First-principles data

r²SCAN+rVV10 run on Sr5P3F in #193 finished: highest mode slope = 6.6 cm-1/GPa, highest mode Gruneisen parameter = 1.19, least Gruneisen parameter of modes from 50 cm-1 = 0.5, bulk modulus = 48 GPa
r2SCAN meta-GGA run on Gd(SeO4)F in Pnma finished: mean spins with what they induce (Gd) = 7 μB
r2SCAN meta-GGA run on Sc2ZrO in #65 finished: elastic constant (C44) = 37.9 GPa, elastic constant (C55) = 84.6 GPa, elastic constant (C66) = 79.8 GPa
r2SCAN meta-GGA run on BaBiO(AsO4) in C2/m finished: quadrupole coupling size (Bi) = 867 MHz, highest NQR line (Bi) = 140 MHz, field gradient Vzz (As) = -5.82 ×10²¹ V/m², field gradient's asymmetry (As) = 0.09, quadrupole coupling size (As) = 43.8 MHz, highest NQR line (As) = 21.9 MHz
r²SCAN+U+rVV10 run on Co3CrO8 in C2/m finished: volume = 10.1 Å³/atom
r2SCAN meta-GGA run on ZnGaAlS4 in #82 finished: hole mass (in the ab plane) = 1.2 m_e, hole mass (along c) = 1.2 m_e
EAM (force field) run on PtPd2Ni6 in #12 finished: bulk modulus = 176 GPa
r²SCAN+U run on BaEr2NiO5 in #71 finished: rms displacement along one axis at 298 K (Ba) = 0.088 Å, rms displacement along one axis at 298 K (Er) = 0.061 Å, rms displacement along one axis at 298 K (Ni) = 0.071 Å, rms displacement along one axis at 298 K (O) = 0.086 Å
r2SCAN meta-GGA run on SrNiAuGa2 in #129 finished: absorption of a small sphere in water (400 to 700 nm) = 24 μm²/μm³, absorption of a small sphere in water (700 to 1350 nm) = 4.6 μm²/μm³
r2SCAN meta-GGA run on CeMgSn in #62 finished: electrons per atom (filled shells, Ce 5d) = 2.3, band centre from the Fermi level (filled shells, Ce 5d) = -1.93 eV, electrons per atom (filled shells, Ce 4f) = 1.2, band centre from the Fermi level (filled shells, Ce 4f) = -0.59 eV, electrons per atom (filled shells, Sn 5s) = 1.5, band centre from the Fermi level (filled shells, Sn 5s) = -7.73 eV
r2SCAN meta-GGA run on Na2PdIn8 in #123 finished: states at the Fermi level per eV per atom of its element (Pd 4d) = 0.16, states at the Fermi level per eV per atom of its element (In 5s) = 0.10, states at the Fermi level per eV per atom of its element (In 5p) = 0.33
r2SCAN meta-GGA run on Ta4Mo3Pt in #47 finished: mean Bader charge (Ta) = 0.83 e, mean Bader charge (Mo) = -0.54 e, mean Bader charge (Pt) = -1.71 e